DFT results

RbBe2(BO3)F2 (R-3c) / DFT (r2SCAN) (remark: without LO-TO splitting) / highest Γ-point phonon frequency: 1306 1/cm
IrEu4 (I4_1/amd) / DFT (PBEsol) / electron-phonon resistivity at 300 K: 76.0 μΩ-cm
Al2Rh3Ta (P4/mmm) / DFT (r2SCAN) / unscreened Drude plasma energy: 5.44 eV / lowest principal unscreened plasma frequency: 5.36 eV / fraction of incident sunlight absorbed by an opaque specimen: 43 % / daylight transmission at 10 nm thickness: 22 % / average imaginary part of the interband relative permittivity (800–2500 nm): 22
Ag3Ca4F12 (Im-3) / DFT (r2SCAN) / B_0: 70 GPa